According to r2SCAN+U, a neutral O monovacancy in orthorhombic Cr₂SiO₄ in Fddd, No. 70 (in the oxygen-rich limit) has a change in total magnetization of 0.0 Bohr magnetons.
At the r2SCAN+U level, a neutral Sb monovacancy in monoclinic FeSbO₂F₂ in C2/c, No. 15 (in the antimony-rich limit) shows a change in total magnetization of 1 Bohr magnetons.
At the r2SCAN level, a neutral Be monovacancy in orthorhombic BeSnAsP in I2₁2₁2₁, No. 24 (in the beryllium-rich limit) shows a change in total magnetization of 0.0 Bohr magnetons.
According to r2SCAN, a neutral W monovacancy in tetragonal WO₃ in P-42₁m, No. 113 (in the tungsten-rich limit) has a change in total magnetization of 0.0 Bohr magnetons.